DFT results

MACE-MPA-0 (machine-learned potential) gives K3NaH2O2Cl2 (space group #6) a polycrystalline transverse sound velocity of 1.939 km/s and a Debye temperature from elastic constants of 235.2 K. MACE-MPA-0 (machine-learned potential) predicts that vanadium tungsten cobalt germanide (VW3Co4Ge4) (space group #6) has a polycrystalline transverse sound velocity of 2.427 km/s and a Debye temperature from elastic constants of 344.5 K. PET-MAD-S 1.6 (machine-learned potential) predicts that Zn2SnTe3Se (space group Cm) has a polycrystalline transverse sound velocity of 1.921 km/s and a Debye temperature from elastic constants of 203.2 K. DFT-PBEsol gives niobium silicide (NbSi) (space group #63) a polycrystalline transverse sound velocity of 3.941 km/s and a Debye temperature from elastic constants of 528.6 K.